DFT results

[revPBE] wurtzite CdS [P63mc, no. 186]: ion-clamped dielectric constant = 5.93 [experiment: electronic permittivity = 5.31 (wurtzite)]
[PET-OMAD-S (machine-learned potential)] dreyerite (BiVO4), under biaxial strain of +1.5% in the (001) plane: strain energy = 3.515 meV atom⁻¹, average in-plane stress (tensile positive) = 2.528 GPa
[r2SCAN] Ni6Zn5Si [Immm]: n(Ni 3d) per atom summed over filled states = 9.0, Ni 3d-band center vs. EF (occupied states) = -2.10 eV, n(Zn 3d) per atom summed over filled states = 10, Zn 3d-band center vs. EF (occupied states) = -7.64 eV, n(Si 3p) per atom summed over filled states = 3.4, Si 3p-band center vs. EF (occupied states) = -5.01 eV
[r2SCAN] BaLaCuTe3 [Pnma, no. 62], temperature: 300: κL along c at 300 K (r2SCAN-BTE) = 0.85 W/(m K)
[r2SCAN+rVV10] Rb6OSe2 [P-3m1]: computed Eg = 2.0 eV
[vdW-DF3-opt1] Na2LiBi [P63/mmc, no. 194], same cell size and shape as Na2LiSb: computed smallest valence-to-conduction band gap at the same k-point = 0.173 eV
[r2SCAN+rVV10] LaTe (100) (Fm-3m)/Ta3S2 (010) (Aem2): ideal work of separation = 1.07 J/m², closest atomic contact across the interface = 2.74 Å, contact potential difference = -2.12 eV
[HSE06] ZrAgAl [P-6m2, no. 187], uniaxial strain ε = -0.75% along [0001]: density of states N(E) averaged over approximately EF ± 0.2 eV = 0.461 states/eV per atom, mean magnitude of the group velocity on the Fermi surface = 4.800 10⁵ m/s, strain energy = 0.276 meV atom⁻¹, uniaxial stress (tension positive) = -0.744 GPa
[r2SCAN + spin-orbit coupling] SiO2 [C2221, no. 20], hole transport: max. power factor/τ (T = 300 K) = 13 ×10¹⁰ W/(m K² s), max. power factor/τ (T = 600 K) = 27 ×10¹⁰ W/(m K² s), max. power factor/τ (T = 900 K) = 33 ×10¹⁰ W/(m K² s)
[vdW-DF-cx] Ca2La3Sn3 [P63/mcm, no. 193], neutral V_La, 32-atom supercell, elemental reference states (remark: doubtful: it includes the strain energy of another functional's geometry): formation enthalpy = 2.8 eV
[r2SCAN] CrB-type SrSi [Cmcm], no spin: ρ_calc = 3.47 g/cc, energy of cohesion = 3.78 eV atom⁻¹, density of states at the Fermi energy = 0.278 per eV per atom [experiment: SrSi (Cmcm): density = 3.49 g/cm³ (X-ray)]
[r2SCAN] BaPt4B [Pnma, no. 62]: electric field gradient Vzz at Ba = -11.6 ×10²¹ V/m², EFG asymmetry (Ba) = 0.92, unsigned quadrupole coupling constant (QCC) of Ba = 66.1 MHz, highest pure quadrupole resonance frequency of barium = 37.4 MHz, electric field gradient Vzz at B = -0.60 ×10²¹ V/m², EFG asymmetry (B) = 0.58